## FeB₂ in P6₃/mmc, #194
DFT (r2SCAN) results
E_above_hull: 68 meV per atom
cohesion energy: 5.79 eV atom⁻¹
density of states at the Fermi level: 0.28 per eV per atom
bare linear specific-heat coefficient γb: 1.98 mJ/(mol K²)
density: 5.65 g/cm³

## Sc₃Pt₂Zn₉ in Immm, #71
DFT (r2SCAN) results
E_above_hull: 58 meV per atom
cohesion energy: 3.13 eV atom⁻¹
density of states at the Fermi level: 0.43 per eV per atom
bare linear specific-heat coefficient γb: 14.1 mJ/(mol K²)
density: 8.24 g/cm³
heat of formation with spin-orbit effects included: -0.507 eV atom⁻¹

## CaRh₃ in C2/m, #12
DFT (r2SCAN) results
E_above_hull: 51 meV per atom
cohesion energy: 4.89 eV atom⁻¹
density of states at the Fermi level: 1.07 per eV per atom
bare linear specific-heat coefficient γb: 10.08 mJ/(mol K²)
density: 8.42 g/cm³

## Ca₂Ru₂GeSi in P4mm, #99
DFT (r2SCAN) results
E_above_hull: 0.0 meV per atom
cohesion energy: 4.88 eV atom⁻¹
density of states at the Fermi level: 0.33 per eV per atom
bare linear specific-heat coefficient γb: 4.62 mJ/(mol K²)
density: 5.22 g/cm³

## ScTiSb in P4/nmm, #129
DFT (r2SCAN) results
E_above_hull: 0.0 meV per atom
cohesion energy: 4.57 eV atom⁻¹
density of states at the Fermi level: 0.73 per eV per atom
bare linear specific-heat coefficient γb: 5.19 mJ/(mol K²)
density: 5.66 g/cm³
heat of formation with spin-orbit effects included: -0.813 eV atom⁻¹

## ScNiAuZn in F-43m, #216
DFT (r2SCAN) results
E_above_hull: 116 meV per atom
cohesion energy: 3.86 eV atom⁻¹
density of states at the Fermi level: 0.50 per eV per atom
bare linear specific-heat coefficient γb: 4.72 mJ/(mol K²)
density: 9.83 g/cm³
heat of formation with spin-orbit effects included: -0.482 eV atom⁻¹

## Sr₃Ni in Cmcm, #63
r²SCAN+rVV10 results
E_above_hull: 108 meV per atom
cohesion energy: 2.59 eV atom⁻¹
density of states at the Fermi level: 0.51 per eV per atom
bare linear specific-heat coefficient γb: 4.84 mJ/(mol K²)
density: 3.55 g/cm³

## La₃Rh₂In₄ in P-6, #174
DFT (r2SCAN) results
E_above_hull: 10 meV per atom
cohesion energy: 4.36 eV atom⁻¹
density of states at the Fermi level: 0.57 per eV per atom
bare linear specific-heat coefficient γb: 12.15 mJ/(mol K²)
density: 8.01 g/cm³

## Pu₃SnC in Pm-3m, #221
DFT (r2SCAN) results
E_above_hull: 0.0 meV per atom
cohesion energy: 4.68 eV atom⁻¹
density of states at the Fermi level: 1.11 per eV per atom
bare linear specific-heat coefficient γb: 13.10 mJ/(mol K²)
density: 12.08 g/cm³
heat of formation with spin-orbit effects included: -0.557 eV atom⁻¹

## Y3As2Se in Immm
DFT (r2SCAN) results
E_above_hull: 0.0 meV per atom
cohesion energy: 5.39 eV atom⁻¹
density of states at the Fermi level: 0.26 per eV per atom
bare linear specific-heat coefficient γb: 3.66 mJ/(mol K²)
density: 5.62 g/cm³

## AgGa₃Cr₈Se₁₆ in P-4m2, #115
DFT (r2SCAN) results
E_above_hull: 12 meV per atom
cohesion energy: 3.62 eV atom⁻¹
density of states at the Fermi level: 0.23 per eV per atom
bare linear specific-heat coefficient γb: 15.1 mJ/(mol K²)
density: 5.49 g/cm³

## Sr₂AgGa₄Al₃ in P-4m2, #115
DFT (r2SCAN) results
E_above_hull: 31 meV per atom
cohesion energy: 3.25 eV atom⁻¹
density of states at the Fermi level: 0.29 per eV per atom
bare linear specific-heat coefficient γb: 6.8 mJ/(mol K²)
density: 5.00 g/cm³

## ReBr5 in P-1
r²SCAN+rVV10 results
E_above_hull: 0.0 meV per atom
cohesion energy: 2.92 eV atom⁻¹
density of states at the Fermi level: 0.49 per eV per atom
bare linear specific-heat coefficient γb: 6.90 mJ/(mol K²)
density: 5.71 g/cm³
heat of formation with spin-orbit effects included: -0.349 eV atom⁻¹

## Bi3Te2Se in P-3m1
r²SCAN+rVV10 results
E_above_hull: 32 meV per atom
cohesion energy: 2.81 eV atom⁻¹
density of states at the Fermi level: 0.03 per eV per atom
bare linear specific-heat coefficient γb: 0.42 mJ/(mol K²)
density: 8.01 g/cm³
heat of formation with spin-orbit effects included: -0.188 eV atom⁻¹

## Pd₃Ag₅Au₂ in P-1, #2
DFT (r2SCAN) results
E_above_hull: 9 meV per atom
cohesion energy: 3.45 eV atom⁻¹
density of states at the Fermi level: 0.29 per eV per atom
bare linear specific-heat coefficient γb: 6.7 mJ/(mol K²)
density: 12.59 g/cm³
heat of formation with spin-orbit effects included: -0.101 eV atom⁻¹

## La₉YSn₂ in P4/mmm, #123
DFT (r2SCAN) results
E_above_hull: 35 meV per atom
cohesion energy: 4.18 eV atom⁻¹
density of states at the Fermi level: 1.11 per eV per atom
bare linear specific-heat coefficient γb: 31.3 mJ/(mol K²)
density: 6.45 g/cm³
heat of formation with spin-orbit effects included: -0.343 eV atom⁻¹